Formula & Symmetry & Theory & Wavelength of the dip in R(λ) [nm] & Reflectance R(λ$_{dip}$) [%] \\
\hline
CaScAu2Si2 & P-6m2 & r2SCAN meta-GGA & 670 & 38 \\
titanium silicide Ti$_3$Si & P6$_3$/mmc, hexagonal & r2SCAN meta-GGA & 400 & 44 \\
Sc2ZrRu5B2 & P4/mbm & r2SCAN meta-GGA & 620 & 41 \\
hafnium molybdenum carbide HfMoC$_2$ & R3m, rhombohedral & r2SCAN meta-GGA & 470 & 45 \\
B2 HfPt & - & r2SCAN meta-GGA & 420 & 12 \\
strontium iridium silicide SrIr$_3$Si$_2$ & P6/mmm, hexagonal & r2SCAN meta-GGA & 580 & 57 \\
intermetallic Ca$_2$LaMg$_9$ & R-3m, rhombohedral & r2SCAN meta-GGA & 520 & 60 \\
intermetallic Hf$_8$Rh$_3$Ag & P4/mmm, tetragonal & r2SCAN meta-GGA & 670 & 50 \\
Mg3Pd4Sn & I4/mmm & r2SCAN meta-GGA & 460 & 32 \\
intermetallic Co$_2$NiGa$_8$ & Cmmm, orthorhombic & r2SCAN meta-GGA & 560 & 44 \\
WPd4Ag & Pmmm & r2SCAN meta-GGA & 580 & 62 \\
intermetallic Ti$_6$WRh$_5$ & Cmmm, orthorhombic & r2SCAN meta-GGA & 400 & 49 \\
intermetallic La$_2$GaBi$_4$ & P-4m2, tetragonal & r2SCAN+rVV10 & 500 & 49 \\
TiMoGa & I4/mmm & r2SCAN meta-GGA & 400 & 51 \\
intermetallic Y$_4$Ru$_3$Ag & P4/mmm, tetragonal & r2SCAN meta-GGA & 390 & 36 \\
intermetallic Hf$_3$Zr$_3$NiBi$_2$ & P-62m, hexagonal & r2SCAN meta-GGA & 420 & 42 \\